rigid-ion Morse (force field) run on Sc2TiO5 (Cmc21) finished: unit-cell volume = 406.1 Å³, number of formula units Z = 4
DFT-PBE run on CoV5As3 (P6_3/mcm) finished: conventional cell volume (Z = 2) = 242.1 Å³, volume per atom = 13.45 Å³
WC run on Ag3NO4 (P-43m) finished: unit cell volume (8 atoms) = 101.7 Å³
OFR2 run on Pt3Mn (P4/mmm) (remark: not the ground state) finished: cell volume V (Z = 1) = 58.81 Å³
rev-vdW-DF2 run on InTe3 (P-3m1) finished: volume of the unit cell (Z = 2) = 285.6 Å³, volume per atom = 35.70 Å³
DFT-r2SCAN run on Ti2NiGe2 (Pmc21) finished: volume of the unit cell (Z = 16) = 1169 Å³
DFT (LDA) run on GaIn3As3Sb (P4/mmm) finished: unit-cell volume = 178.9 Å³, number of formula units Z = 1
DFT-PBE run on ZnEuTe2 (R-3m) finished: unit cell volume (hexagonal axes) = 357.6 Å³, number of atoms in the cell = 12